Computed values

- Rb3Ce2TmS6 [C2/m, no. 12]: r2SCAN+rVV10 net magnetic moment excluding Tm 4f moments 0.00 μB per formula unit
- Nb7Pt [I4/mmm]: MACE-MPA-0 (machine-learned potential) lowest zone-center optical phonon frequency (negative if imaginary) 96.76 cm⁻¹
- TaNbCrMn [P4mm, no. 99]: r2SCAN + SOC m_orb(Ta) for M ∥ c -0.020 Bohr magnetons, m_orb(Nb) for M ∥ c -0.007 Bohr magnetons, m_orb(Cr) for M ∥ c -0.014 Bohr magnetons
- Ca2Mn(BO3)2 [P-1, no. 2]: r2SCAN+U total magnetic moment per atom 0.00 μ_B/atom
- MgMnO2 [P2_1/m, no. 11]: r2SCAN+U Pugh's ductility index (B/G) 1.72, compressional wave velocity 7.94 km/s, transverse acoustic velocity 4.55 km/s, average speed of sound 5.05 km/s, Debye temperature 695 K, minimum phonon thermal conductivity 2.0 W/mK
- Rh2Ni3 [I4/mmm]: PET-OMat-S (machine-learned potential) lowest zone-center optical phonon frequency (negative if imaginary) 105.4 cm⁻¹
- (NH4)2V(NH3)Cl5 [Pnma, no. 62]: r2SCAN+U+rVV10 hull distance 0.0 meV/atom, calculated density 1.97 g/cc
- CaTl2I4 [C2/m, no. 12], -3.6% uniaxial strain along [010]: HSE06 calculated smallest direct gap 3.619 eV
- YRh3C [Pm-3m, no. 221]: r²SCAN electron-phonon coupling parameter λ_ep 0.12, relative contribution of the three lowest phonon branches to λ 31 %, T_c 0.00 K, T_c (anisotropic) 0.00 K, electronic specific heat coefficient γ including electron-phonon enhancement 1.2 mJ/(K² mol of formula units), total density of states at E_F (spin up + spin down) 0.09 per eV per atom
- Ni3P [Pnma]: r²SCAN B_0 216 GPa; vs measured: Ni3P (schreibersite, I-4): bulk modulus 195 GPa (298 K, isothermal, 3rd-order Birch-Murnaghan fit, powder and single-crystal data combined, synchrotron XRD compression)
- PbCd3SSe3 [Pmm2, no. 25], Sn replacing Pb, 1 in 4: CAM-B3LYP calculated largest gap near E_F 3.639 eV, calculated energy separation between the highest filled and lowest empty states 3.639 eV
- Ti4MoCo5 [P4/mmm, no. 123]: r²SCAN shear elastic modulus 89.3 GPa, Young's modulus E 228 GPa, Poisson ratio (ν) 0.28, calculated density 7.23 g/cc, bulk modulus under hydrostatic loading 172 GPa, universal anisotropy factor A_U 0.07